With r2SCAN+D3(BJ), we obtain for SiH3Br (Pmn21) a cell volume (Z = 2) of 178.9 Å³ and a volume per atom of 17.89 Å³.